First-principles data

LaPd2Bi (P6_3/mmc) by DFT-r2SCAN → ⟨ε_2^inter⟩ (800–2500 nm) 32
LaAgGaAl2 (Imm2) by DFT-r2SCAN → ⟨ε_2^inter⟩ (800–2500 nm) 27
Ti4RhPt3 (Pm) by DFT-r2SCAN → ⟨ε_2^inter⟩ (800–2500 nm) 29
AcSnH (Cmcm) by DFT-r2SCAN → ⟨ε_2^inter⟩ (800–2500 nm) 16
Zr3Pt4 (R-3) by DFT-r2SCAN → ⟨ε_2^inter⟩ (800–2500 nm) 43
Sc4MgCuGa2 (R-3m) by DFT-r2SCAN → ⟨ε_2^inter⟩ (800–2500 nm) 26
MgPd8Zn2 (C2/m) by DFT-r2SCAN → ⟨ε_2^inter⟩ (800–2500 nm) 45
Ba2MgIn3Sn4 (P-4m2) by DFT-r2SCAN → ⟨ε_2^inter⟩ (800–2500 nm) 21
Ni3InTe2 (I4/mmm) by DFT-r2SCAN → ⟨ε_2^inter⟩ (800–2500 nm) 27
Y4RhZn2Al (R-3m) by DFT-r2SCAN → ⟨ε_2^inter⟩ (800–2500 nm) 32
LaRhCuSi2 (I-4m2) by DFT-r2SCAN → ⟨ε_2^inter⟩ (800–2500 nm) 31
ThRh2Ga (P6_3/mmc) by DFT-r2SCAN → ⟨ε_2^inter⟩ (800–2500 nm) 36
Ag3Pt3Te8 (R-3m) by r2SCAN+rVV10 → ⟨ε_2^inter⟩ (800–2500 nm) 19
Y4CSe3 (Cmmm) by DFT-r2SCAN → ⟨ε_2^inter⟩ (800–2500 nm) 13
HfGaAl (Cmmm) by DFT-r2SCAN → ⟨ε_2^inter⟩ (800–2500 nm) 34
Sr2Ir12Si7 (P-3) by DFT-r2SCAN → ⟨ε_2^inter⟩ (800–2500 nm) 34
La2GaGe2 (C2/m) by DFT-r2SCAN → ⟨ε_2^inter⟩ (800–2500 nm) 26
PdCuAl3 (P3m1) by DFT-r2SCAN → ⟨ε_2^inter⟩ (800–2500 nm) 14
MgAgAu4 (C2/m) by DFT-r2SCAN → ⟨ε_2^inter⟩ (800–2500 nm) 23
NiAgAu (P4/nmm) by DFT-r2SCAN → ⟨ε_2^inter⟩ (800–2500 nm) 29
AgGa2Al5 (I4/mmm) by DFT-r2SCAN → ⟨ε_2^inter⟩ (800–2500 nm) 103
MgNi6Si4 (P-6m2) by DFT-r2SCAN → ⟨ε_2^inter⟩ (800–2500 nm) 39
HoOsB2 (Pnma) by DFT-r2SCAN → ⟨ε_2^inter⟩ (800–2500 nm) 24
Ba2MgPt2 (Ibam) by DFT-r2SCAN → ⟨ε_2^inter⟩ (800–2500 nm) 17
Zr3RuS6 (R-3) by DFT-r2SCAN → ⟨ε_2^inter⟩ (800–2500 nm) 17
Sc6Ge2SiS3 (C2/m) by DFT-r2SCAN → ⟨ε_2^inter⟩ (800–2500 nm) 16
ErAu3Al7 (R-3c) by DFT-r2SCAN → ⟨ε_2^inter⟩ (800–2500 nm) 24
SrAgSi3 (I4mm) by DFT-r2SCAN → ⟨ε_2^inter⟩ (800–2500 nm) 21
Zr6AuZn5 (Immm) by DFT-r2SCAN → ⟨ε_2^inter⟩ (800–2500 nm) 35
Sc2Rh3Sn (P-3m1) by DFT-r2SCAN → ⟨ε_2^inter⟩ (800–2500 nm) 28
MgHf5Ru6 (Immm) by DFT-r2SCAN → ⟨ε_2^inter⟩ (800–2500 nm) 16
Y6C2O2N (C2/m) by DFT-r2SCAN → ⟨ε_2^inter⟩ (800–2500 nm) 8.9